When Ra2MgTeO6 (space group Fm-3m) is calculated with r2SCAN shifted to the HSE06 gap, the long-wavelength index of refraction is 1.93, the high-frequency dielectric constant ε∞ is 3.74, the real refractive index (589 nm) is 1.97, the Abbe value is 39, the optical absorption edge at 1 μm⁻¹ (direct transitions only) is 3.90 eV and the theoretical optical absorption onset relative to Eg is 0.34 eV.
We ran r2SCAN+rVV10 shifted to the HSE06 gap on CsBiGeI6 (space group P312) and found that its long-wavelength index of refraction is 2.26, its high-frequency dielectric constant ε∞ is 5.13, its real refractive index (589 nm) is 2.46, its static electronic birefringence is 0.056, its optical birefringence at 589 nm is 0.097 and its Abbe value is 8.0.
When RaLa2Cr2TiO9 (space group Cmmm, orthorhombic) is calculated with r2SCAN+U shifted to the HSE06 gap, the long-wavelength index of refraction is 2.26, the high-frequency dielectric constant ε∞ is 5.11, the real refractive index (589 nm) is 2.34, the static electronic birefringence is 0.031, the optical birefringence at 589 nm is 0.042 and the Abbe value is 22.
We ran r2SCAN+rVV10 shifted to the HSE06 gap on RbSrNpCl6 (space group P-31c, trigonal) and found that its long-wavelength index of refraction is 1.60, its high-frequency dielectric constant ε∞ is 2.56, its real refractive index (589 nm) is 1.62, its static electronic birefringence is 0.036, its optical birefringence at 589 nm is 0.041 and its Abbe value is 45.
When Ba5HfN4F2 (space group Amm2, orthorhombic) is calculated with r2SCAN shifted to the HSE06 gap, the long-wavelength index of refraction is 2.31, the high-frequency dielectric constant ε∞ is 5.32, the real refractive index (589 nm) is 2.55, the static electronic birefringence is 0.071, the optical birefringence at 589 nm is 0.251 and the optical absorption edge at 1 μm⁻¹ (direct transitions only) is 2.11 eV.
We ran r2SCAN+rVV10 shifted to the HSE06 gap on Ag3SbSe2S2 (space group C2, monoclinic) and found that its long-wavelength index of refraction is 3.01, its high-frequency dielectric constant ε∞ is 9.08, its real refractive index (589 nm) is 3.41, its static electronic birefringence is 0.240, its optical birefringence at 589 nm is 0.304 and its optical absorption edge at 1 μm⁻¹ (direct transitions only) is 1.11 eV.
When C12H13N3O2S (space group P-1, triclinic) is calculated with r2SCAN+rVV10 shifted to the HSE06 gap, the long-wavelength index of refraction is 1.80, the high-frequency dielectric constant ε∞ is 3.23, the real refractive index (589 nm) is 1.85, the static electronic birefringence is 0.336, the optical birefringence at 589 nm is 0.396 and the Abbe value is 18.
When CsRbGd2S4 (space group P-6m2) is calculated with r2SCAN+rVV10 shifted to the HSE06 gap, the long-wavelength index of refraction is 2.19, the high-frequency dielectric constant ε∞ is 4.78, the real refractive index (589 nm) is 2.29, the static electronic birefringence is 0.079, the optical birefringence at 589 nm is 0.102 and the Abbe value is 14.
We ran r2SCAN shifted to the HSE06 gap on PdZrF6 (space group R-3, rhombohedral) and found that its long-wavelength index of refraction is 1.55, its high-frequency dielectric constant ε∞ is 2.42, its real refractive index (589 nm) is 1.57, its static electronic birefringence is 0.016, its optical birefringence at 589 nm is 0.018 and its Abbe value is 41.
When Rb6OTe2 (space group P-3m1) is calculated with r2SCAN+rVV10 shifted to the HSE06 gap, the long-wavelength index of refraction is 1.95, the high-frequency dielectric constant ε∞ is 3.79, the real refractive index (589 nm) is 2.06, the static electronic birefringence is 0.022, the optical birefringence at 589 nm is 0.037 and the optical absorption edge at 1 μm⁻¹ (direct transitions only) is 2.61 eV.
When C10H8Cl2CuN2 (space group C2/c, monoclinic) is calculated with r2SCAN+rVV10 shifted to the HSE06 gap, the long-wavelength index of refraction is 1.88, the high-frequency dielectric constant ε∞ is 3.52, the real refractive index (589 nm) is 1.94, the static electronic birefringence is 0.481, the optical birefringence at 589 nm is 0.550 and the Abbe value is 18.
We ran r2SCAN+rVV10 shifted to the HSE06 gap on EuI2 (space group Pbca) and found that its long-wavelength index of refraction is 1.97, its high-frequency dielectric constant ε∞ is 3.88, its real refractive index (589 nm) is 2.03, its static electronic birefringence is 0.018, its optical birefringence at 589 nm is 0.020 and its Abbe value is 23.
We ran r2SCAN shifted to the HSE06 gap with spin–orbit coupling on Bi4O5Br2 (space group P2_1, monoclinic) and found that its long-wavelength index of refraction is 2.33, its high-frequency dielectric constant ε∞ is 5.42, its real refractive index (589 nm) is 2.45, its static electronic birefringence is 0.082, its optical birefringence at 589 nm is 0.101 and its Abbe value is 14.
We ran r2SCAN+rVV10 shifted to the HSE06 gap on B8P4Br6 (space group P-1, triclinic) and found that its long-wavelength index of refraction is 2.01, its high-frequency dielectric constant ε∞ is 4.06, its real refractive index (589 nm) is 2.08, its static electronic birefringence is 0.061, its optical birefringence at 589 nm is 0.068 and its Abbe value is 21.
When KLi3Np2S6 (space group C2/m, monoclinic) is calculated with r2SCAN shifted to the HSE06 gap, the long-wavelength index of refraction is 2.25, the high-frequency dielectric constant ε∞ is 5.07, the real refractive index (589 nm) is 2.49, the static electronic birefringence is 0.217, the optical birefringence at 589 nm is 0.459 and the optical absorption edge at 1 μm⁻¹ (direct transitions only) is 2.23 eV.
When Zn2(AsO4)(OH) (space group P-1) is calculated with r2SCAN shifted to the HSE06 gap, the long-wavelength index of refraction is 1.74, the high-frequency dielectric constant ε∞ is 3.03, the real refractive index (589 nm) is 1.76, the static electronic birefringence is 0.032, the optical birefringence at 589 nm is 0.032 and the Abbe value is 46. In experiments on it, the refractive index is 1.771 (paradamite, at 589 nm). In experiments on Zn2(AsO4)(OH) (adamite, Pnnm), the size of the birefringence is 0.049 (at 589 nm).
When C4H14ClErO9 (space group C2/c, monoclinic) is calculated with r2SCAN+rVV10 shifted to the HSE06 gap, the long-wavelength index of refraction is 1.58, the high-frequency dielectric constant ε∞ is 2.48, the real refractive index (589 nm) is 1.59, the static electronic birefringence is 0.094, the optical birefringence at 589 nm is 0.099 and the Abbe value is 63.
We ran r2SCAN+U+rVV10 shifted to the HSE06 gap on C6H10BaNiO11 (space group Cc, monoclinic) and found that its long-wavelength index of refraction is 1.60, its high-frequency dielectric constant ε∞ is 2.56, its real refractive index (589 nm) is 1.62, its static electronic birefringence is 0.103, its optical birefringence at 589 nm is 0.110 and its Abbe value is 55.
When Ba2LaInTe4 (space group P2/m) is calculated with r2SCAN+rVV10 shifted to the HSE06 gap, the long-wavelength index of refraction is 2.78, the high-frequency dielectric constant ε∞ is 7.74, the real refractive index (589 nm) is 3.18, the static electronic birefringence is 0.187, the optical birefringence at 589 nm is 0.217 and the optical absorption edge at 1 μm⁻¹ (direct transitions only) is 1.63 eV.
We ran r2SCAN+rVV10 shifted to the HSE06 gap on C11H16N2O2S (space group P-1) and found that its long-wavelength index of refraction is 1.72, its high-frequency dielectric constant ε∞ is 2.97, its real refractive index (589 nm) is 1.76, its static electronic birefringence is 0.211, its optical birefringence at 589 nm is 0.242 and its Abbe value is 29.
We ran r2SCAN+rVV10 shifted to the HSE06 gap on RbLa2CuSe4 (space group Cmcm, orthorhombic) and found that its long-wavelength index of refraction is 2.46, its high-frequency dielectric constant ε∞ is 6.06, its real refractive index (589 nm) is 2.67, its static electronic birefringence is 0.126, its optical birefringence at 589 nm is 0.194 and its optical absorption edge at 1 μm⁻¹ (direct transitions only) is 2.85 eV.
We ran r2SCAN+U shifted to the HSE06 gap on Ba3SrFe2O9 (space group P-3m1, trigonal) and found that its long-wavelength index of refraction is 2.70, its high-frequency dielectric constant ε∞ is 7.30, its real refractive index (589 nm) is 4.25, its static electronic birefringence is 0.023, its optical birefringence at 589 nm is 0.035 and its optical absorption edge at 1 μm⁻¹ (direct transitions only) is 1.68 eV.
We ran r2SCAN shifted to the HSE06 gap on Na6CuF12 (space group R-3, rhombohedral) and found that its long-wavelength index of refraction is 1.50, its high-frequency dielectric constant ε∞ is 2.25, its real refractive index (589 nm) is 1.55, its static electronic birefringence is 0.017, its optical birefringence at 589 nm is 0.017 and its Abbe value is 14.
We ran r2SCAN+rVV10 shifted to the HSE06 gap on C12H8CoN2O6 (space group C2/c, monoclinic) and found that its long-wavelength index of refraction is 1.94, its high-frequency dielectric constant ε∞ is 3.75, its real refractive index (589 nm) is 2.11, its static electronic birefringence is 0.353, its optical birefringence at 589 nm is 0.523 and its optical absorption edge at 1 μm⁻¹ (direct transitions only) is 2.59 eV.